Computed values

formula & symmetry & method & result \\
\hline
AlGaAs2 & P4/mmm & DFT-r2SCAN & unit-cell volume 74.31 Å³; number of formula units Z 1; volume per atom 18.58 Å³ \\
hexagonal PtSc$_2$ & P-62m, hexagonal & DFT-r2SCAN & unit-cell volume (9 atoms) 183.8 Å³ \\
rhombohedral Ga$_3$Se$_3$S & R-3m, rhombohedral & DFT-r2SCAN & unit-cell volume (hexagonal axes, Z = 6) 909.7 Å³; volume per atom 21.66 Å³ \\
Gd2BiO3Cl3 & Pmmn & DFT-PBE & unit-cell volume 391.7 Å³; number of formula units Z 2 \\
hexagonal AlBNP & P-6m2, hexagonal & PBE+D3(BJ) & unit-cell volume (Z = 1) 56.04 Å³; volume per atom 14.01 Å³ \\
tetragonal Cd$_2$MgTeS$_2$ & I-4m2, tetragonal & DFT-r2SCAN & unit-cell volume 328.0 Å³; number of atoms in the cell 12; volume per atom 27.33 Å³ \\
tetragonal AlBN$_2$ & P-4m2, tetragonal & DFT (LDA) & unit-cell volume (Z = 1) 31.36 Å³ \\
In2PAs & P3m1 & PET-OMAD-S+D3(BJ) (machine-learned potential) & unit-cell volume 104.0 Å³; number of atoms in the cell 4; volume per atom 25.99 Å³ \\
Ti2HfCN2 & P3m1 & PET-OMAD-S (machine-learned potential) & unit-cell volume (6 atoms) 61.51 Å³ \\
TiPd3Zn4 & P4/mmm & DFT-PBEsol & unit-cell volume (8 atoms) 112.4 Å³ \\
tetragonal LuLiO$_2$ & I4$_1$/amd, tetragonal & DFT-r2SCAN & unit-cell volume (Z = 4) 190.7 Å³ \\
orthorhombic Zn$_2$Cd$_3$Se$_2$Te$_3$ & Imm2, orthorhombic & r2SCAN+rVV10 & unit-cell volume (20 atoms) 586.7 Å³ \\
orthorhombic ordered TaGe$_{0.5}$Si$_{1.5}$ & Amm2, orthorhombic & DFT-r2SCAN & unit-cell volume (12 atoms) 178.8 Å³ \\
monoclinic InAsS & P2$_1$/m, monoclinic & r2SCAN+SOC & unit-cell volume 132.6 Å³; number of atoms in the cell 6 \\
N2O & Pnma & r2SCAN+D3(BJ) & unit-cell volume (12 atoms) 181.3 Å³; volume per atom 15.11 Å³ \\
trigonal Cd$_5$ZnSe$_2$Te$_4$ & P3m1, trigonal & PET-OMat-S+D3(BJ) (machine-learned potential) & unit-cell volume 378.6 Å³; number of formula units Z 1; volume per atom 31.55 Å³ \\